First-principles data

MgCu8Ga3 in No. 156 by DFT-r2SCAN -> 400–700 nm absorption cross section per volume of a sphere in water in the small-particle limit 14 μm²/μm³, 700–1350 nm absorption cross section per volume of a sphere in water in the small-particle limit 2.9 μm²/μm³
PdBr2 in No. 205 by HISS -> average DOS within approximately ±0.4 eV of the Fermi level 0.496 states/eV per atom
Ca6Se3O2 in No. 12 by DFT-PBEsol (remark: without LO-TO splitting) -> highest optical phonon frequency at Γ 302 cm^-1
ZrMn6GaSn5 in No. 187 by HSE12s -> average DOS within approximately ±0.4 eV of the Fermi level 0.378 states/eV per atom, degree of spin polarisation around EF -26.21 %, highest spin moment of any atom 4.364 μB
Sm2FeN3 in No. 71 by DFT-r2SCAN (remark: 4f levels left out) -> E_above_hull 0.0 meV per atom, theoretical density 8.18 g/cm³, net magnetic moment excluding 4f moments 0.00 μB per formula unit
Mg2CaBN3 in P63/mmc, -1.5% biaxial strain in the (0001) plane by optB88-vdW -> average DOS within approximately ±0.4 eV of the Fermi level 0.199 states/eV per atom, strain energy Es 3.727 meV per atom, mean biaxial stress (tension positive) -2.814 GPa
CaMg2MoN4 in No. 31 by DFT-r2SCAN (remark: signs depend on the cell's orientation) -> electronic part of the linear electro-optic coefficient r13 -0.97 pm/V, electronic part of the linear electro-optic coefficient r51 -0.97 pm/V, electronic part of the linear electro-optic coefficient r33 0.72 pm/V, electronic part of the linear electro-optic coefficient r23 -0.63 pm/V, electronic part of the linear electro-optic coefficient r42 -0.60 pm/V
Fm-3m Cu(110) on top of R-3m B6O(01-12) by r2SCAN+rVV10 (remark: this method failed a lab check: work of separation) -> interfacial work of separation 2.72 J m-2
K2Mn3O7 in P-1 by r2SCAN+U -> net magnetization 0.75 μ_B/atom
Rh6CuZn in No. 12 by DFT-r2SCAN -> magnitude of the Zn quadrupole coupling constant 1.33 MHz, highest Zn NQR frequency 0.393 MHz
TiNb2Te6 in No. 12 by r2SCAN+rVV10 -> on-site magnetic moment m_Ti 0.07 μB, on-site magnetic moment m_Nb 0.42 μB
AgBi2Se3Cl in No. 11, positive charge carriers (holes) by HSE06 with spin–orbit coupling -> maximum PF/τ at 300 K 35 ×10¹⁰ W/(m K² s), maximum PF/τ at 600 K 68 ×10¹⁰ W/(m K² s), maximum PF/τ at 900 K 91 ×10¹⁰ W/(m K² s)
MgGaAl in Pnma, (112) surface by DFT-r2SCAN -> γ_surf 0.78 J m-2
C11H11N5O7 in No. 2 by DFT-HSE06 -> computed direct band gap 2.67 eV, bandgap calculated with spin–orbit coupling (SOC) 2.58 eV
Mg3CdTe4 in No. 115 by DFT-HSE06 -> ε_inf 5.42, refractive index 2.33, birefringence 0.010, reflectivity below the band gap 0.159, electronic part of the polarisability (αel) 38.3 Å³ per formula unit
Fe3Si4 in No. 12, alternating spin-up and spin-down (010) planes by BEEF-vdW -> mean atomic volume 12.9 Å³/atom